We ran r²SCAN+rVV10 on C$_{4}$O$_{5}$Zr in P1 and found that its net magnetic moment is 0.0 μB/atom.
When InCl in Cmcm is calculated with r2SCAN meta-GGA, the hole mass in the heaviest direction is 1.48 mₑ, the density-of-states mass of the holes is 0.66 mₑ, the holes' distance to the next band at their edge is 1.98 eV, the holes' least distance to the next band, among the states near their edge is 1.81 eV and the mean hole mass within the layers is 0.24 mₑ.